Simulation summary

Formula, Symmetry, Theory, Result
NaDyO2, #227, r2SCAN+rVV10, cell volume (64 atoms) 871.0 Å³
Pb3SiGe4, P-43m, DFT (PBE), cell volume (Z = 1) 241.2 Å³